VAs2 (space group P6422) by r²SCAN → cell volume 138.4 Å³, number of formula units Z 3
RuRh8 (space group I4/mmm) by GFN1-xTB (tight binding) → volume of the conventional unit cell 255.9 Å³, number of formula units Z 2
AuPt4 (space group C2/m) by TM → unit cell volume 154.3 Å³, number of atoms in the cell 10, volume per atom 15.43 Å³
CePtSi (space group P63/mmc) by r²SCAN → unit cell volume (Z = 2) 123.0 Å³
Cd2HgMgTe4 (space group Cm) by PET-OMat-S (machine-learned potential) → unit cell volume (16 atoms) 576.2 Å³, volume per atom 36.01 Å³
Sc4GeTe4 (space group C2/m) by r²SCAN+rVV10 → volume of the conventional unit cell 477.5 Å³, number of atoms in the cell 18
Hf2S3Se3Sn (space group Cm) by PET-OMat-S+D3(BJ) (machine-learned potential) → unit cell volume (18 atoms) 422.8 Å³, volume per atom 23.49 Å³
CFe2 (space group Pbcm) by r²SCAN → conventional cell volume (Z = 4) 108.9 Å³
ordered Al0.75Ga0.25N (space group P-4m2) by DFT-LDA → unit-cell volume (8 atoms) 84.71 Å³, volume per atom 10.59 Å³
Li5Pd (space group P-62m) by GGA-PBEsol → unit cell volume 94.00 Å³, number of atoms in the cell 6
ClLuTe (space group P4/nmm) by rMS-RPBEl → unit cell volume (6 atoms) 146.6 Å³
Ge by PET-OMAD-S (machine-learned potential) → unit-cell volume 182.4 Å³, number of atoms in the cell 8
CsN3 (space group R-3m) by r²SCAN+rVV10 → cell volume (hexagonal axes, Z = 3) 323.0 Å³
La4P3Sb (space group Pmmm) by r²SCAN+rVV10 → conventional cell volume 235.7 Å³, number of formula units Z 1
Hf5OSn3 (space group P63/mcm) by r²SCAN → volume of the unit cell (18 atoms) 342.5 Å³, volume per atom 19.03 Å³
Ba2P4Ru3Zn (space group P4/nmm) by r²SCAN+rVV10 → unit-cell volume 388.0 Å³, number of atoms in the cell 20
ordered Si0.5Ge0.1Sn0.4 (space group P1) by r²SCAN+SOC → unit-cell volume 257.4 Å³, number of atoms in the cell 10, volume per atom 25.74 Å³
Au6Ba2In3Tl3 (space group Pm) by HSE → cell volume V (Z = 1) 356.4 Å³
chalcopyrite AgGaSe2 by PET-OMat-S (machine-learned potential) → volume of the unit cell (Z = 4) 412.8 Å³
N3Ti5W (space group P3m1) by r²SCAN → unit-cell volume (Z = 1) 111.1 Å³
BiIn2 (space group P63/mmc) by HSE → volume of the unit cell (Z = 2) 173.2 Å³, volume per atom 28.87 Å³
CsF6Rb2 (space group P-3m1) by PBE0 → cell volume 231.9 Å³, number of formula units Z 1, volume per atom 25.77 Å³
SrB2C2 (space group I4/mcm) by r²SCAN → unit cell volume 237.8 Å³, number of formula units Z 4
CdMg4Se5 (space group R3m) by TM → volume of the unit cell (hexagonal axes) 792.4 Å³, number of formula units Z 3